Simulation summary

AgMg2AlS4 (Pmn21), (110) surface
functional: band alignment in G0W0 (on r2SCAN's bands)
surface ionisation energy by G0W0: 7.50 eV
surface electron affinity by G0W0 at the most stable face: 3.18 eV